| formula | symmetry | functional | bulk modulus B0 [GPa] |
|---|---|---|---|
| monoclinic Al31 Bi16 P16 Pd1 | C2 | r2SCAN+rVV10 | 66 |
| tetragonal Ag1 H3 Rb1 | I4/mmm | DFT (r2SCAN) | 16 |
| Hf2Pd3Zn | P4mm | DFT (r2SCAN) | 161 |
| monoclinic B3 Cu1 S3 Se1 | C2/m | DFT (r2SCAN) | 89 |